With r2SCAN, we obtain for MgYCu2 [No. 225] a bulk modulus B of 75 GPa. Calculations on Ba2EuCmO6 [No. 225] with r2SCAN yield a M_tot of 11 μB per formula unit and a magnetic polarization J of 0.76 T.